Simulation summary

According to r²SCAN+rVV10 shifted to the HSE06 gap, Cs1 Se4 Sr1 V1 in P21/m, #11 has a calculated optical absorption onset relative to Eg of 0.23 eV, a direct optical absorption onset E_onset at 10 μm⁻¹ of 2.30 eV, a linear absorption coefficient (direct transitions, 589 nm) of 1.4 per μm and an ideal solar cell efficiency η (thickness L = 0.5 μm, direct absorption) of 18.7 %.

At the r²SCAN shifted to the HSE06 gap level, Cr5 Li1 Se8 in Cm, #8 shows a calculated optical absorption onset relative to Eg of 0.19 eV, a direct optical absorption onset E_onset at 10 μm⁻¹ of 1.55 eV, a linear absorption coefficient (direct transitions, 589 nm) of 29 per μm and an ideal solar cell efficiency η (thickness L = 0.5 μm, direct absorption) of 26.5 %.